DFT results

ordered Mg$_{0.2}$Cd$_{0.8}$Se [I$\bar{4}$], substitutional vanadium on the magnesium site | HSE06 hybrid DFT | (0/+) level relative to the valence band maximum: 1.49 eV | (0/+) level's depth below the conduction band minimum: 0.45 eV
Sr2YZn4Si4 [Immm] | r2SCAN meta-GGA | unscreened plasma energy of the conduction electrons: 3.49 eV | minimum principal-axis bare plasma energy ħω_p,min: 1.91 eV | position of the lowest plasmon resonance: 13.80 eV | solar absorptance of an opaque sample: 53 % | luminous transmittance of a 10 nm thick film: 28 % | energy width ΔE of the hyperbolic window: 0.46 eV
La<sub>3</sub>AgGeS<sub>7</sub> [P6<sub>3</sub>, hexagonal] | r2SCAN meta-GGA | optical permittivity ε$_{opt}$: 6.70 | ionic permittivity: 8.78 | refractive index (RI): 2.59 | Δn: 0.007 | below-gap reflectance: 0.196 | electronic polarizability: 43.9 Å³ per formula unit
triclinic CuWO4 [P-1] | DFT (PBE) (remark: in its own antiferromagnetic order) | net magnetization: 0.0 μB per atom
C$_{10}$H$_{20}$MgO$_{12}$ [P$\bar{1}$] | r2SCAN+rVV10 | heat of formation: -0.8 eV/atom
Ca2PdPt3Ge4 [P-4m2] | r2SCAN meta-GGA | electronic DOS at the Fermi energy: 0.43 per eV per atom
Ta$_{5}$W [P4/mmm] | HSE06 hybrid DFT | lowest ω$_{opt}$(Γ) (< 0 if imaginary): 42.42 cm^-1
K$_{3}$Mg$_{2}$PaS$_{6}$ [C2/m] | r2SCAN meta-GGA | calculated smallest direct band-gap energy E$_{g}$,dir: 2.36 eV | calculated electronic band gap E$_{g}$ with SOC included: 2.22 eV
S$_{5}$TeZr$_{3}$ [P3m1], uniaxially strained by -1.5% along [11$\bar{2}$0] | r2SCAN+D3(BJ) | average volume per atom: 24 Å³/atom
ordered Ga$_{0.8}$Al$_{0.2}$As [I$\bar{4}$] | DFT (PBEsol) | direction-averaged hole mass m$_{h}$ (harmonic mean): 0.103 mₑ | G$_{VRH}$: 41.19 GPa | Young's modulus (Voigt–Reuss–Hill average): 103.6 GPa | Poisson's ratio (Hill): 0.258 | calculated Vickers hardness (empirical relation): 6.219 GPa
C10H18CoN2O8 [P21/c] | r2SCAN+rVV10 | zz component of the N electric-field-gradient tensor in its principal axis system: -7.24 ×10²¹ V/m² | asymmetry parameter η of the N EFG tensor: 0.09 | magnitude of the N quadrupole coupling constant: 3.58 MHz | N NQR frequency ν$_{NQR}$ (highest line): 2.77 MHz | zz component of the Co electric-field-gradient tensor in its principal axis system: 11.1 ×10²¹ V/m² | asymmetry parameter η of the Co EFG tensor: 0.63
GeMnSe$_{3}$ [R$\bar{3}$] | r2SCAN+rVV10 | ρλ along the worst axis: 47.9 ×10⁻¹⁶ Ω m² | current spin polarisation P: 100 %